| Crystal | Space group | System | Theory | Remark | b-axis κL at 300 K (r2SCAN+U, phonon BTE, one element's mass altered) [W m-1 K-1] | Phonon thermal conductivity in the c direction at 300 K from the BTE with r2SCAN+U force constants and an artificial mass for one element [W m-1 K-1] |
|---|---|---|---|---|---|---|
| CoCr(BO3)2 | R-3 | temperature: 300, mass of: Cr, mass: 69.7 | Boltzmann equation in r²SCAN+U, with Cr's mass set to 69.7 | without scattering by spins | 46.61 | 38.76 |